DFT results

Within r2SCAN+rVV10, LiSrBi in Pnma is found to have an electron mass (along b) of 0.20 m_e, an electron mass (along a) of 0.93 m_e and an electron mass (along c) of 1.1 m_e.
Within r2SCAN meta-GGA, K6Ge2O7 in No. 14 is found to have an electron mass (at 19° from [101]) of 0.45 m_e and an electron mass (across that direction) of 0.47 m_e.
C14H12CdN8S2 in C2/c was studied in r2SCAN+rVV10, where its electron mass (along c) equals 2.1 m_e.
Within r2SCAN+rVV10, CsZnScSe3 (cesium zinc scandium selenide) in No. 63 is found to have an electron mass (along a) of 0.49 m_e, an electron mass (along c) of 1.1 m_e and an electron mass (along b) of 26 m_e.
TlAgCoBr4 (thallium silver cobalt bromide) in No. 82 was studied in r2SCAN+U+rVV10, where its electron mass (in the ab plane) equals 19 m_e.
RbIn(CO3)2 in R-3 was studied in r2SCAN meta-GGA, where its electron mass (in the ab plane) equals 0.63 m_e and its electron mass (along c) equals 13 m_e.
Na5NdW4O16 in I41/a was studied in r2SCAN meta-GGA, where its electron mass (in the ab plane) equals 6.6 m_e and its electron mass (along c) equals 13 m_e.
Within r2SCAN+U, Fe6O7F5 in C2 is found to have an electron mass (at 2° from [101]) of 0.90 m_e, an electron mass (along b) of 1.4 m_e and an electron mass (at 10° from [10−1]) of 26 m_e.
Tl2PdPt3S6 in P-3m1 was studied in r2SCAN meta-GGA, where its electron mass (in the ab plane) equals 0.46 m_e and its electron mass (along c) equals 0.26 m_e.
Within r2SCAN meta-GGA, K2AgGa3F12 (potassium silver gallium fluoride) in No. 166 is found to have an electron mass (in the ab plane) of 0.57 m_e and an electron mass (along c) of 0.58 m_e.
Within r2SCAN+rVV10, FrZnCmTe3 in No. 63 is found to have an electron mass (along a) of 0.32 m_e, an electron mass (along c) of 0.92 m_e and an electron mass (along b) of 3.7 m_e.
Within r2SCAN meta-GGA, Na6AmO6 (sodium americium oxide) in No. 148 is found to have an electron mass (in the ab plane) of 11 m_e and an electron mass (along c) of 20 m_e.